| Compound | Space group | Theory | Result |
|---|---|---|---|
| Pt3Ca4Ge | #25 | r2SCAN | energy above the convex hull 74 meV/atom; cohesive energy (E_coh) 4.56 eV/atom; DOS at the Fermi level 0.47 per eV per atom; γ_band 8.88 mJ/(mol K²); theoretical density 7.12 g/cm^3; spin-orbit-corrected formation energy per atom -0.863 eV/atom |
| Sc2Cu2P3 | C2/m | r2SCAN | energy above the convex hull 34 meV/atom; cohesive energy (E_coh) 4.72 eV/atom; DOS at the Fermi level 0.08 per eV per atom; γ_band 1.40 mJ/(mol K²); theoretical density 4.63 g/cm^3 |
| Pd2Pt2Sn | C2/m | r2SCAN | energy above the convex hull 47 meV/atom; cohesive energy (E_coh) 4.90 eV/atom; DOS at the Fermi level 0.54 per eV per atom; γ_band 6.35 mJ/(mol K²); theoretical density 15.03 g/cm^3; spin-orbit-corrected formation energy per atom -0.317 eV/atom |
| Rh4YGe6 | #121 | r2SCAN | energy above the convex hull 33 meV/atom; cohesive energy (E_coh) 5.07 eV/atom; DOS at the Fermi level 0.30 per eV per atom; γ_band 7.8 mJ/(mol K²); theoretical density 8.10 g/cm^3 |
| Cu6YSi2 | #123 | r2SCAN | energy above the convex hull 40 meV/atom; cohesive energy (E_coh) 4.40 eV/atom; DOS at the Fermi level 0.33 per eV per atom; γ_band 6.93 mJ/(mol K²); theoretical density 7.04 g/cm^3 |
| In2AgBa | #166 | r2SCAN | energy above the convex hull 87 meV/atom; cohesive energy (E_coh) 2.83 eV/atom; DOS at the Fermi level 0.62 per eV per atom; γ_band 5.84 mJ/(mol K²); theoretical density 6.33 g/cm^3 |
| In4Pd2Mg | #166 | r2SCAN | energy above the convex hull 67 meV/atom; cohesive energy (E_coh) 3.18 eV/atom; DOS at the Fermi level 0.40 per eV per atom; γ_band 6.58 mJ/(mol K²); theoretical density 7.26 g/cm^3 |
| Au4HfMg | #12 | r2SCAN | energy above the convex hull 0.0 meV/atom; cohesive energy (E_coh) 4.21 eV/atom; DOS at the Fermi level 0.30 per eV per atom; γ_band 4.26 mJ/(mol K²); theoretical density 15.25 g/cm^3; spin-orbit-corrected formation energy per atom -0.601 eV/atom |
| La3Pd2Ga9 | Immm | r2SCAN | energy above the convex hull 57 meV/atom; cohesive energy (E_coh) 3.97 eV/atom; DOS at the Fermi level 0.28 per eV per atom; γ_band 9.1 mJ/(mol K²); theoretical density 7.56 g/cm^3 |
| Pt7Pd2NiSb2 | #65 | r2SCAN | energy above the convex hull 83 meV/atom; cohesive energy (E_coh) 4.97 eV/atom; DOS at the Fermi level 0.70 per eV per atom; γ_band 19.8 mJ/(mol K²); theoretical density 16.05 g/cm^3; spin-orbit-corrected formation energy per atom -0.143 eV/atom |
| Au2Ca | #74 | r2SCAN | energy above the convex hull 0.0 meV/atom; cohesive energy (E_coh) 3.74 eV/atom; DOS at the Fermi level 0.30 per eV per atom; γ_band 2.13 mJ/(mol K²); theoretical density 10.73 g/cm^3; spin-orbit-corrected formation energy per atom -0.762 eV/atom |
| CuZn2MnS4 | I-42m | r2SCAN | energy above the convex hull 37 meV/atom; cohesive energy (E_coh) 3.54 eV/atom; DOS at the Fermi level 0.36 per eV per atom; γ_band 6.72 mJ/(mol K²); theoretical density 4.06 g/cm^3 |
| Co6Nb5Ti | #71 | r2SCAN | energy above the convex hull 4 meV/atom; cohesive energy (E_coh) 5.60 eV/atom; DOS at the Fermi level 0.47 per eV per atom; γ_band 13.4 mJ/(mol K²); theoretical density 8.31 g/cm^3 |
| Co3MnTa2 | #166 | r2SCAN | energy above the convex hull 135 meV/atom; cohesive energy (E_coh) 5.68 eV/atom; DOS at the Fermi level 1.07 per eV per atom; γ_band 15.12 mJ/(mol K²); theoretical density 12.78 g/cm^3; spin-orbit-corrected formation energy per atom -0.129 eV/atom |
| CaLaCuSi3 | Fmmm | r2SCAN | energy above the convex hull 27 meV/atom; cohesive energy (E_coh) 4.65 eV/atom; DOS at the Fermi level 0.42 per eV per atom; γ_band 6.00 mJ/(mol K²); theoretical density 4.32 g/cm^3 |
| Pd4Cu3AgO12 | #204 | r2SCAN+U | energy above the convex hull 87 meV/atom; DOS at the Fermi level 0.39 per eV per atom; γ_band 18.2 mJ/(mol K²); theoretical density 7.38 g/cm^3 |